compound & symmetry & functional & result \\
\hline
Ba2AuN2 & C2/c & r2SCAN & volume of the unit cell 495.9 Å³; number of formula units Z 4 \\
strontium lutetium oxide & P2/m & r2SCAN & volume of the unit cell 113.5 Å³; number of atoms in the cell 7 \\
NiFeO$_2$ & C2/m & r²SCAN+U+rVV10 & volume of the unit cell 76.80 Å³; number of formula units Z 2 \\
ZrSnO$_4$ & I4$_1$md & rigid-ion Morse (force field) & volume of the unit cell (24 atoms) 297.6 Å³ \\